First-principles data

[r²SCAN] FeCo2Pt3 [Cmmm]: magnetic moment = 8.65 μB per formula unit
[r2SCANh] Ag16Be7Ge8VS32 [C2]: net magnetic moment = 3.00 μB/formula unit
[r²SCAN] thorium hafnium oxide ThHfO4 [C2/c, No. 15]: net moment per formula unit = 0.00 μB
[r2SCAN+U] rubidium scandium chromium fluoride RbScCrF6 [P4mm, No. 99]: total magnetic moment per formula unit = 0.00 μB
[PBE0] chromium gallium carbide Cr2GaC [P63/mmc, No. 194] (remark: in its own antiferromagnetic order): total magnetic moment = 0.00 μB per formula unit
[HSE] langasite-type Sr3Al3TaSi2O14: total spin moment = 0.00 μB/formula unit
[r2SCAN+rVV10] Eu2HI2F [P-4m2]: total magnetic moment = 14.00 μB/formula unit
[GGA-PBE] manganese nitride Mn2N [P4/nmm, No. 129]: magnetic moment per formula unit = 0.60 μB
[r²SCAN] HfNbCu2 intermetallic [Pm, No. 6]: net moment = 0.00 μB/formula unit
[HSE12s] Fe3Al2Ga [P-3m1] (remark: another spin order may be lower): total spin moment = 7.21 μB per formula unit
[r2SCAN+rVV10] cesium potassium palladium oxide CsK2PdO2 [Pnnm, No. 58]: magnetic moment per formula unit = 0.00 μB
[PBEsol+U] cesium lithium cobalt fluoride CsLiCoF4 [P4/mmm, No. 123]: magnetic moment = 0.00 μB per formula unit
[r2SCAN+rVV10] potassium bismuth neptunium selenide K3BiNp2Se6 [C2/m, No. 12]: magnetic moment per formula unit = 0.00 μB
[GGA-PBE] Cr3PtSeTe3 [P3m1, No. 156] (remark: another spin order may be lower): net moment = 9.67 μB per formula unit
[r²SCAN] Fe3Co4Al intermetallic [P4/mmm, No. 123]: total spin moment per formula unit = 14.95 μB
[GGA-PBEsol] TaMnPd6 intermetallic [P4/mmm, No. 123]: total spin moment = 4.52 μB per formula unit
[GGA-PBE] ZrAu intermetallic [Pm-3m, No. 221]: net magnetic moment per formula unit = 0.00 μB
[r²SCAN] Y2Ni4Ga3 [Cmce]: magnetic moment = 0.00 μB per formula unit
[r²SCAN] rubidium potassium aluminum oxide RbKAl2O4 [Pbca, No. 61]: net magnetic moment = 0.00 μB per formula unit
[LDA+U] HTT La2NiO4 (remark: not the ground state): net moment per formula unit = 2.00 μB
[GGA-PBEsol] FePtCo2Pd8 intermetallic [Pm, No. 6] (remark: another spin order may be lower): total magnetic moment = 9.94 μB/formula unit
[GGA-PBE] TmNi2Sn intermetallic [Fm-3m, No. 225] (remark: 4f moments left out): net moment = 0.00 μB/formula unit
[r²SCAN] IrCo2Ni [P3m1] (remark: another spin order may be lower): total spin moment = 5.15 μB per formula unit
[HSE] La(CN2)F [Cmcm, No. 63]: total spin moment per formula unit = 0.00 μB
[r2SCAN+rVV10] lithium neodymium selenide LiNdSe2 [P-3m1, No. 164] (remark: 4f moments left out): total magnetic moment = 0.00 μB/formula unit
[optB86b-vdW] CsGdZnTe3 [Cmcm] (remark: in its own antiferromagnetic order): magnetic moment per formula unit = 0.00 μB
[r²SCAN] TlPb6BiNiSi6O21 [R-3, No. 148] (remark: the magnetic order is undecided): net moment per formula unit = 2.00 μB
[HSE06+D3] LiCu2SbS4 [I-42m, No. 121]: magnetic moment = 0.00 μB per formula unit
[vdW-DF2] HfMnCu3Zn intermetallic [R3m, No. 160] (remark: not the ground state): magnetic moment = 2.55 μB/formula unit
[vdW-DF-cx] Heusler Co2FeGe [Fm-3m]: net magnetic moment = 5.47 μB/formula unit
[r²SCAN] copper scandium titanium oxide CuScTi9O20 [C2/m, No. 12]: magnetic moment = 0.00 μB/formula unit
[GGA-PBE] Bi2RuFeO6 [R3] (remark: another spin order may be lower): total magnetic moment = 3.97 μB per formula unit